Crystal	Space group	Theory	Result
GaAl2As3	I-4m2	PBEsol	conventional cell volume 274.4 Å³; number of formula units Z 2
CsNaCl2	P4/nmm	HSE06	unit-cell volume 271.5 Å³; number of formula units Z 2
CrTe2	#63	r2SCAN+rVV10	unit-cell volume (Z = 4) 307.4 Å³
UTlF6	#148	r²SCAN	unit cell volume (hexagonal axes) 405.7 Å³; number of atoms in the cell 24
TiInF5	#44	PET-MAD-S 1.6 (machine-learned potential)	volume of the unit cell (Z = 2) 262.7 Å³
ZnO	#136	MACE-MPA-0 (machine-learned potential)	cell volume V 104.3 Å³; number of atoms in the cell 8
AgGeO5As	#15	r²SCAN	unit cell volume 369.0 Å³; number of atoms in the cell 32
PdFe3C	#221	N12	unit cell volume 53.60 Å³; number of atoms in the cell 5
Ni3Ca2Ge2	#166	r²SCAN	unit cell volume (hexagonal axes) 388.9 Å³; number of formula units Z 3; volume per atom 18.52 Å³
Al3Mo3Nb2TaTi3	#35	BLYP	cell volume 410.5 Å³; number of formula units Z 2
ZrPd2CoO6	#1	r2SCAN+U	cell volume V (Z = 4) 452.0 Å³
NiPd2WGe2	#115	SevenNet-l3i5 (machine-learned potential)	conventional cell volume (6 atoms) 89.98 Å³
PtLaSbO6	#149	PBEsol	cell volume (9 atoms) 124.4 Å³
ordered Mg0.5Zn0.5Te	#160	r2SCAN+rVV10	cell volume V (hexagonal axes) 368.5 Å³; number of atoms in the cell 12; volume per atom 30.71 Å³
Nb4Hf3N8	#194	r²SCAN	volume of the unit cell (30 atoms) 343.2 Å³
AlGaAsSb	#156	r²SCAN	unit cell volume (12 atoms) 310.7 Å³